DFT results

Calculations on In$_{2}$TeS$_{4}$ in C2/m ((001) plane strained biaxially by -2.25%) with HSE06+D3 yield a lowest optical phonon at the zone centre (negative if imaginary) of -87.22 cm⁻¹.